Calculated properties

compound	space group	case	method	remark	result
CaMg3Nb5 intermetallic	#156	-	DFT-r2SCAN	-	magnetic moment 0.19 μB/atom
RbInVCl6	P-31c	-	r²SCAN+U+rVV10	-	Curie Weiss temperature -20 K
CaIrIn4 intermetallic	#51	-	DFT-r2SCAN	-	spin polarisation of the current, negative for the minority spin 0.00 %; lowest plasma frequency of any direction 2.97 eV; highest plasma frequency of any direction 4.30 eV; resistivity times mean free path 30.2 10⁻¹⁶ Ω m²; resistivity times mean free path, along the best axis 20.8 10⁻¹⁶ Ω m²; resistivity times mean free path, along the worst axis 40.4 10⁻¹⁶ Ω m²
Cu2FeGeTe4	#121	-	r²SCAN+rVV10	-	electrons per atom (filled shells, Ge 4p) 2.4; electrons per atom (filled shells, Te 5s) 1.8; band centre from the valence band top (filled shells, Te 5s) -11.81 eV; electrons per atom (filled shells, Te 5p) 4.5; band centre from the valence band top (filled shells, Te 5p) -3.37 eV
I4/mmm K2HgO2(001) on C2/m Ga2O3(100)	-	-	r²SCAN+rVV10	-	work of separation 0.499 J/m²; shortest distance across 1.89 Å; interface dipole -2.35 eV
hexagonal V2AlC(0001)/cubic SrTiO3(110)	-	-	r²SCAN+rVV10	this method failed a lab check: work of separation	work of separation 2.46 J/m²
zinc titanium fluoride ZnTiF6	#225	pressurized to 4 GPa	G0W0+BSE	-	binding energy of the lowest direct exciton 2.616 eV; energy of the lowest bright exciton 6.619 eV; refractive index at 589 nm with excitons 1.539
Ca2MgBi2 intermetallic	#72	-	DFT-HSE06	-	calculated band gap 1.25 eV
lead tin telluride PbSn4Te5	#166	-	DFT-r2SCAN	doubtful	hole mass (harmonic mean over directions) 0.043 m_e
chromium protactinium titanium oxide Cr2PaTiO8	#119	-	r²SCAN+U	-	magnetisation 0.41 T
copper tin oxide Cu6SnO8	#225	-	r²SCAN+U	-	magnetic moment 0.00 μB/atom
film of orthorhombic Cu3Ge(100) on orthorhombic YFeO3(110)	-	-	r²SCAN+rVV10 with HSE06 band edges	this method failed a lab check: a barrier's change between two metals on one substrate	electron barrier 1.03 eV; hole barrier 2.60 eV
Hf2In	P63/mmc	-	DFT-r2SCAN	-	bulk modulus 114 GPa
Sc2CF2	#166	-	DFT-HSE06	-	calculated band gap 1.82 eV
thallium neodymium telluride TlNdTe2	#166	-	r²SCAN+rVV10	-	formation energy -1.25 eV/atom
Nb3CoRu2Si3	Amm2	-	MACE-MPA-0 (machine-learned potential)	-	formation energy -0.66 eV/atom